First-principles data

At the DFT (r2SCAN) level, monoclinic Cr5Se8 (C2/m) shows a saturation magnetization of 0.61 T and a spin polarisation at the Fermi level of 87 %.

According to r²SCAN+rVV10, monoclinic Sc2CeRb3Te6 (C2/m) has a saturation magnetization of 0.027 T.

At the DFT (r2SCAN) level, tetragonal PtCo2Fe (I-4m2) shows a saturation magnetization of 1.67 T and a spin polarisation at the Fermi level of -61 %.

At the r²SCAN+rVV10 level, hexagonal NpCsS2 (P63/mmc) shows a saturation magnetization of 0.38 T.

According to r²SCAN+rVV10, cubic YbLiCs2I6 (Fm-3m) has a saturation magnetization of 0.026 T and a spin polarisation at the Fermi level of -60 %.

At the r²SCAN+rVV10 level, tetragonal BiBa5As2 (I4/mcm) shows a saturation magnetization of 0.037 T and a spin polarisation at the Fermi level of 92 %.

At the DFT (r2SCAN) level, monoclinic RhLi2Rb2O4 (C2/m) shows a saturation magnetization of 0.10 T.

At the DFT (r2SCAN) level, cubic Fe21Zr2B6 (Fm-3m) shows a saturation magnetization of 1.81 T and a spin polarisation at the Fermi level of -48 %.